First-principles data

GaB3N3P (R3m) / HSE12s / volume of the conventional unit cell (hexagonal axes, 24 atoms) 205.3 Å³
Ti₂HfC₃ (I4/mmm) / PET-MAD-S 1.6 (machine-learned potential) / unit cell volume (Z = 2) 132.5 Å³
RbKPa2Si4O14 (Amm2) / DFT-r2SCAN / unit cell volume (44 atoms) 749.3 Å³
LaIr₂GeSi (I4mm) / r2SCAN+rVV10 / cell volume (10 atoms) 180.3 Å³
LuNi₂Ga₂C (I4/mmm) / SevenNet-0 (machine-learned potential) / unit cell volume (12 atoms) 174.7 Å³ / volume per atom 14.56 Å³
Cu2InGaS4 (I-4) / DFT-PBE / cell volume V (16 atoms) 327.6 Å³
Ta2Os (P-3m1) / DFT-r2SCAN / cell volume 98.63 Å³ / number of atoms in the cell 6
MgIr2Al2 (Pmmn) / DFT-PBEsol / unit cell volume (Z = 2) 159.5 Å³
Li₅P₂ (R3̄m) / DFT-r2SCAN / unit cell volume (hexagonal axes, 21 atoms) 306.6 Å³
In₃Ga₂Sb₄As (I4̄m2) / DFT-PBEsol / unit cell volume (20 atoms) 617.7 Å³
Ne (Fm3̄m) / PET-OMat-S+D3(BJ) (machine-learned potential) / unit cell volume 86.55 Å³ / number of atoms in the cell 4
Sr₅Ge₂N₆ (C2/c) / DFT-r2SCAN / unit-cell volume 908.4 Å³ / number of formula units Z 4 / volume per atom 17.47 Å³
CaSiO3 (Imma) / DFT-r2SCAN / unit cell volume (20 atoms) 182.2 Å³ / volume per atom 9.110 Å³
Ti₄AuAg (P4/mmm) / DFT-HSE06 / cell volume V (6 atoms) 102.0 Å³ / volume per atom 17.00 Å³
MnSn₄ (Im3̄m) / DFT-r2SCAN / unit cell volume 258.9 Å³ / number of formula units Z 2 / volume per atom 25.89 Å³
A15 Mo₃Si (Pm3̄n) / rev-vdW-DF2 / volume of the unit cell (8 atoms) 117.0 Å³